We ran PBEsol on In2Te (space group P-3m1) and found that its cell volume is 89.13 Å³ and its number of atoms in the cell is 3.